1. LiTlBr4 [P21/c], (11-1) surface: r2SCAN+rVV10 surface energy per unit area 0.22 J m-2